First-principles data

Task: estimate the r2SCAN+rVV10 result for monoclinic PuIBr (C2/m).
Answer: unsigned on-site spin magnetic moment (Pu, w/ SOC) 5.10 μB and total spin moment M_spin with spin–orbit coupling (SOC) 5.87 μB per formula unit

Q: What does r2SCAN+rVV10 give for triclinic CsLi2OsBr8 (P-1)?
A: The unsigned on-site spin magnetic moment (Os, w/ SOC) is 1.53 μB.

Task: estimate the r2SCAN+rVV10 result for rhombohedral InCrTe2 (R-3m).
Answer: unsigned on-site spin magnetic moment (Cr, w/ SOC) 3.60 μB

Q: What does DFT (r2SCAN) give for tetragonal Al2Np2O5 (P4/mmm)?
A: The unsigned on-site spin magnetic moment (Np, w/ SOC) is 3.48 μB.

Q: What does r2SCAN+rVV10 give for orthorhombic RbCeZnTe3 (Cmcm)?
A: The unsigned on-site spin magnetic moment (Ce, w/ SOC) is 1.04 μB.

Q: What does r2SCAN+U give for FrMnMo2O8 (C2/m)?
A: The unsigned on-site spin magnetic moment (Mn, w/ SOC) is 3.33 μB.

Task: estimate the r2SCAN+rVV10 result for monoclinic LaHfSe3 (C2/m).
Answer: unsigned on-site spin magnetic moment (Hf, w/ SOC) 0.21 μB

Q: What does r2SCAN+rVV10 give for monoclinic Tl2AmP2S7 (C2/m)?
A: The unsigned on-site spin magnetic moment (Am, w/ SOC) is 5.71 μB.

Q: What does r2SCAN+U give for orthorhombic BiCr2GeO8 (Cmmm)?
A: The unsigned on-site spin magnetic moment (Cr, w/ SOC) is 2.18 μB and the total spin moment M_spin with spin–orbit coupling (SOC) is 5.00 μB per formula unit.

Task: estimate the r2SCAN+U result for NiPtCm2O6 (P21/c).
Answer: unsigned on-site spin magnetic moment (Ni, w/ SOC) 1.67 μB, size of the spin moment μS per curium atom with spin-orbit interaction included 6.19 μB and total spin moment M_spin with spin–orbit coupling (SOC) 1.99 μB per formula unit

Task: estimate the r2SCAN+U result for monoclinic Zn2TaMoO6 (P21/m).
Answer: unsigned on-site spin magnetic moment (Mo, w/ SOC) 1.73 μB

Q: What does r2SCAN+U give for trigonal FePtGaO6 (P-31c)?
A: The unsigned on-site spin magnetic moment (Fe, w/ SOC) is 3.99 μB and the unsigned on-site spin magnetic moment (Pt, w/ SOC) is 0.29 μB.

Q: What does DFT (r2SCAN) give for trigonal YScNpO6 (P-31c)?
A: The unsigned on-site spin magnetic moment (Np, w/ SOC) is 0.93 μB and the total spin moment M_spin with spin–orbit coupling (SOC) is 0.94 μB per formula unit.

Q: What does DFT (r2SCAN) give for monoclinic SrCaNp2O8 (P2/c)?
A: The unsigned on-site spin magnetic moment (Np, w/ SOC) is 0.87 μB.

Q: What does DFT (r2SCAN) give for tetragonal Mn2Pt9Zn (P4/mmm)?
A: The unsigned on-site spin magnetic moment (Mn, w/ SOC) is 4.03 μB and the total spin moment M_spin with spin–orbit coupling (SOC) is 8.54 μB per formula unit.

Task: estimate the r2SCAN+U result for triclinic Cu2Fe3Sn(PO4)6 (P1).
Answer: unsigned on-site spin magnetic moment (Cu, w/ SOC) 0.82 μB, unsigned on-site spin magnetic moment (Fe, w/ SOC) 3.97 μB and total spin moment M_spin with spin–orbit coupling (SOC) 4.38 μB per formula unit

Q: What does r2SCAN+rVV10 give for monoclinic CsPaTe2Cl (P21/m)?
A: The unsigned on-site spin magnetic moment (Pa, w/ SOC) is 0.87 μB.

Q: What does DFT (r2SCAN) give for YMnIr (Imma)?
A: The unsigned on-site spin magnetic moment (Mn, w/ SOC) is 3.51 μB.

Q: What does DFT (r2SCAN) give for orthorhombic La2CeNiPt2Sn3 (Amm2)?
A: The unsigned on-site spin magnetic moment (Ce, w/ SOC) is 0.93 μB.

Task: estimate the r2SCAN+rVV10 result for monoclinic Tl3Pb2UTe6 (C2/m).
Answer: unsigned on-site spin magnetic moment (U, w/ SOC) 1.59 μB

Task: estimate the r2SCAN+U result for monoclinic TlPu(CO3)2 (C2/c).
Answer: unsigned on-site spin magnetic moment (Pu, w/ SOC) 4.30 μB

Q: What does r2SCAN+U give for tetragonal CuCrTaO6 (P42nm)?
A: The unsigned on-site spin magnetic moment (Cu, w/ SOC) is 0.99 μB, the unsigned on-site spin magnetic moment (Cr, w/ SOC) is 1.65 μB and the unsigned on-site spin magnetic moment (O, w/ SOC) is 0.17 μB.

Task: estimate the DFT (r2SCAN) result for rhombohedral Ti2Cu2AuZn2 (R-3m).
Answer: unsigned on-site spin magnetic moment (Ti, w/ SOC) 0.63 μB

Task: estimate the r2SCAN+rVV10 result for monoclinic C18H8Cl2CuI2N2O2 (P21/c).
Answer: unsigned on-site spin magnetic moment (Cu, w/ SOC) 0.65 μB and total spin moment M_spin with spin–orbit coupling (SOC) 1.00 μB per formula unit

Task: estimate the r2SCAN+U result for trigonal TlPuVCl6 (P-31c).
Answer: unsigned on-site spin magnetic moment (Pu, w/ SOC) 4.56 μB and unsigned on-site spin magnetic moment (V, w/ SOC) 2.50 μB

Q: What does r2SCAN+U give for orthorhombic Rb2UF6 (Immm)?
A: The unsigned on-site spin magnetic moment (U, w/ SOC) is 1.59 μB and the total spin moment M_spin with spin–orbit coupling (SOC) is 1.91 μB per formula unit.

Task: estimate the DFT (r2SCAN) result for hexagonal CePtSnH2 (P63/mmc).
Answer: unsigned on-site spin magnetic moment (Ce, w/ SOC) 0.93 μB and total spin moment M_spin with spin–orbit coupling (SOC) 0.98 μB per formula unit

Task: estimate the r2SCAN+U+rVV10 result for PbCuMn2Cl8 (Cmmm).
Answer: unsigned on-site spin magnetic moment (Cu, w/ SOC) 0.55 μB and unsigned on-site spin magnetic moment (Mn, w/ SOC) 4.44 μB

Task: estimate the DFT (r2SCAN) result for Cm2O2(CN2) (P-3m1).
Answer: size of the spin moment μS per curium atom with spin-orbit interaction included 6.17 μB

Task: estimate the r2SCAN+U result for monoclinic Rb2PbCoF6 (C2/m).
Answer: unsigned on-site spin magnetic moment (Co, w/ SOC) 2.64 μB

Q: What does r2SCAN+U+rVV10 give for trigonal TlCrSnBr6 (P312)?
A: The unsigned on-site spin magnetic moment (Cr, w/ SOC) is 2.91 μB.

Q: What does r2SCAN+rVV10 give for trigonal NaCuMnTe2 (P3m1)?
A: The unsigned on-site spin magnetic moment (Mn, w/ SOC) is 4.19 μB.